Task: estimate the HSE06 result for monoclinic iron digermanide (FeGe2) [C2/m] (remark: other calculations of this phase find no net moment).
Answer: net moment per formula unit 1.2 μB

Q: What does r2SCAN give for pyrochlore Mn2In2O7?
A: The magnetic moment is 6.00 μB per formula unit.

Task: estimate the vdW-DF result for orthorhombic MnTiO2Br2 [Pmm2] (remark: another spin order may be lower).
Answer: net magnetic moment 5.00 μB per formula unit

Task: estimate the HSE06 result for orthorhombic TiVO4 [Pmc21] (remark: other calculations of this phase find no net moment).
Answer: magnetic moment 1.00 μB/formula unit

Q: What does r2SCAN give for V6MnGa [P4/mmm]?
A: The total spin moment per formula unit is 1.31 μB.

Q: What does PBEsol give for L10 CoPd?
A: The total magnetic moment per formula unit is 2.20 μB.

Task: estimate the LDA result for tetragonal GdZn2SiGe [P4/nmm] (remark: another spin order may be lower).
Answer: magnetic moment 6.89 μB per formula unit

Task: estimate the optB88-vdW result for orthorhombic Mn3WB8 [Fmmm] (remark: another spin order may be lower).
Answer: total magnetic moment per formula unit 7.26 μB